DFT results

LiAuH₂S₂ (Pm, monoclinic), at 12 GPa
functional: optB86b-vdW
harmonic average of the effective mass of holes over crystal directions: 0.364 m0

ordered GaI₁.₅Br₀.₅ (C2, monoclinic)
functional: HSE06+D3(BJ)
harmonic average of the effective mass of holes over crystal directions: 0.800 m0
G_VRH: 6.63 GPa
Hill-averaged Young's modulus: 16.78 GPa
Γ-point frequency of the computational cell's topmost phonon branch: 298.6 cm⁻¹
excess enthalpy over a mechanical mixture of C2/m GaI₂ and C2/m GaBr₂: 9.357 meV per atom
Poisson's ratio νH in the Hill approximation: 0.265